First-principles data

With LDA, we obtain for Cd$_2$ZnS$_2$Te [P3m1] (+1.5% uniaxial strain along [1-100], other dimensions held) a strain energy per atom of 1.547 meV atom⁻¹ and a σ (uniaxial, tension positive) of 1.352 GPa.
With r²SCAN+D3(BJ), we obtain for ordered Cu$_2$Hf$_{0.5}$Zr$_{0.5}$Se$_3$ [Pm] (+0.8% uniaxial strain along [010]) a strain energy per atom of 0.451 meV atom⁻¹ and a σ (uniaxial, tension positive) of 0.925 GPa.
With PET-OMAD-S (machine-learned potential), we obtain for ordered Cu$_2$Zn$_{0.5}$Hg$_{0.5}$SnSe$_3$Te [Cm] (-3% uniaxial strain along [010]) a strain energy per atom of 3.717 meV atom⁻¹ and a σ (uniaxial, tension positive) of -1.578 GPa.
With PBEsol, we obtain for ordered Cd$_{0.4}$Hg$_{0.4}$Zn$_{0.2}$Se$_{0.6}$S$_{0.4}$ [Cm] (+1% biaxial strain in the (100) plane) a strain energy per atom of 1.153 meV atom⁻¹ and an average in-plane normal stress (+ tensile, − compressive) of 0.781 GPa.
Calculations on a two-dimensional structure of Sn$_2$GeSe$_6$ (-1% biaxial strain in its plane) with PBEsol yield a strain energy per atom of 2.496 meV atom⁻¹ and an average in-plane stress σ$_{2D}$ (+ tensile, − compressive) of -0.926 N/m.
With PET-MAD-S 1.6 (machine-learned potential), we obtain for Zn2GaPN4 [I-4] (+1% biaxial strain in the (001) plane) a strain energy per atom of 1.626 meV atom⁻¹ and an average in-plane normal stress (+ tensile, − compressive) of 2.429 GPa.
Calculations on Co$_2$HfSi$_2$ [I4/mmm] (+1% uniaxial strain along [110]) with PET-OMat-S (machine-learned potential) yield a strain energy per atom of 1.176 meV atom⁻¹ and a σ (uniaxial, tension positive) of 2.768 GPa.
With EAM (force field), we obtain for TiMo$_7$ [P4/mmm] (-3% biaxial strain in the (001) plane) a strain energy per atom of 38.95 meV atom⁻¹ and an average in-plane normal stress (+ tensile, − compressive) of -13.10 GPa.
Calculations on InGaSSe [R3m] (-1.6% biaxial strain in the (0001) plane) with r²SCAN+D3(BJ) yield a strain energy per atom of 4.643 meV atom⁻¹ and an average in-plane normal stress (+ tensile, − compressive) of -1.880 GPa.
Calculations on Ti$_3$NbCu$_2$ [P4/mmm] (+2.4% biaxial strain in the (100) plane, other dimensions held) with PET-OMat-S (machine-learned potential) yield a strain energy per atom of 13.14 meV atom⁻¹ and an average in-plane normal stress (+ tensile, − compressive) of 5.375 GPa.
Calculations on Cu$_2$CdIn$_2$Se$_5$ [Cm] (+1.6% biaxial strain in the (001) plane) with SevenNet-l3i5 (machine-learned potential) yield a strain energy per atom of 2.360 meV atom⁻¹ and an average in-plane normal stress (+ tensile, − compressive) of 0.893 GPa.
With r2SCAN, we obtain for GaBP2 [P-4m2] (-1.6% uniaxial strain along [100]) a strain energy per atom of 2.936 meV atom⁻¹ and a σ (uniaxial, tension positive) of -3.754 GPa.